r2SCAN+U run on Pb2TiO4 [P42/mbc] finished: net moment per formula unit = 0.00 μB
r2SCAN run on cubic SrPtSi [F-43m, cubic] finished: net moment per formula unit = 0.00 μB
PBEsol run on tetragonal FeRhAl2 [P4/mmm, tetragonal] finished: net moment per formula unit = 0.37 μB
r2SCAN run on ScBr2O4(ClO2) [C2] finished: net moment per formula unit = 0.00 μB